Computed values

* Ba3CaSb2 (Immm): r2SCAN+rVV10 Fermi-level DOS including spin-orbit effects 0.36 per eV per atom
* Mg2Ir3Sn2 (R-3m, No. 166): r2SCAN Fermi-level DOS including spin-orbit effects 0.50 per eV per atom
* Hf3CuZn12 (P4/mmm, No. 123): r2SCAN Fermi-level DOS including spin-orbit effects 0.33 per eV per atom, atomization energy per atom with SOC 2.66 eV/atom
* Ti3Nb3Sb2 (R32, No. 155): r2SCAN Fermi-level DOS including spin-orbit effects 1.17 per eV per atom
* Zr3NiPt2ZnIn2 (Amm2, No. 38): r2SCAN Fermi-level DOS including spin-orbit effects 0.29 per eV per atom
* Ta6WRu5 (Immm, No. 71): r2SCAN Fermi-level DOS including spin-orbit effects 0.82 per eV per atom, atomization energy per atom with SOC 7.29 eV/atom
* CaHfZr2N4 (Imma, No. 74): r2SCAN Fermi-level DOS including spin-orbit effects 0.22 per eV per atom, atomization energy per atom with SOC 6.65 eV/atom
* PuRu2Si2 (I4/mmm, No. 139): r2SCAN Fermi-level DOS including spin-orbit effects 0.66 per eV per atom
* MgHfZr4 (P21/m, No. 11): r2SCAN Fermi-level DOS including spin-orbit effects 1.12 per eV per atom, atomization energy per atom with SOC 4.92 eV/atom
* NiPt6In (P4/mmm): r2SCAN Fermi-level DOS including spin-orbit effects 0.98 per eV per atom
* Heusler ScPd2Pb: r2SCAN Fermi-level DOS including spin-orbit effects 0.44 per eV per atom
* Ta3PdCu (I4mm, No. 107): r2SCAN Fermi-level DOS including spin-orbit effects 0.57 per eV per atom
* Ag3AuIn (Pnma): r2SCAN Fermi-level DOS including spin-orbit effects 0.32 per eV per atom
* Ni5Pt6Zn (Immm, No. 71): r2SCAN Fermi-level DOS including spin-orbit effects 0.83 per eV per atom, atomization energy per atom with SOC 4.79 eV/atom
* Cu2PtSi (Immm): r2SCAN Fermi-level DOS including spin-orbit effects 0.27 per eV per atom, atomization energy per atom with SOC 4.65 eV/atom
* Ni2IrPt (R-3m, No. 166): r2SCAN Fermi-level DOS including spin-orbit effects 0.80 per eV per atom, atomization energy per atom with SOC 5.21 eV/atom